PmNi$_3$Ge$_2$ in P6/mmm, #191 by r²SCAN → density 8.51 g/cm³, energy above competing phases 97 meV/atom, states at Fermi level 0.59 per eV per atom
NbPt$_6$Sn in P4/mmm, #123 by r²SCAN → density 17.88 g/cm³, mean distance to the nearest neighbour 2.782 Å, lattice constant a 3.992 Å, lattice constant c 8.052 Å, mean distance from the Nb site to its 12 nearest neighbours 2.787 Å
Er$_2$Re$_3$Co in P6$_3$/mmc, #194 by r²SCAN → density 15.04 g/cm³, energy above competing phases 36 meV/atom, states at Fermi level 0.69 per eV per atom
Sc$_2$Mo in Cmcm, #63 by r²SCAN → density 4.87 g/cm³, energy above competing phases 186 meV/atom, cohesive energy 4.38 eV/atom, states at Fermi level 1.06 per eV per atom